DFT results

Task: estimate the r²SCAN+rVV10 result for MgCd7Se8 in F-43m.
Answer: largest acousto-optic figure of merit for longitudinal sound 10.04 10⁻¹⁵ s³/kg, largest Brillouin figure n⁷p²/ρv 5.5 10⁻⁹ m² s/kg, change of the mean refractive index with pressure -5.15 10⁻³ per GPa and largest stress-optic coefficient 33.31 per TPa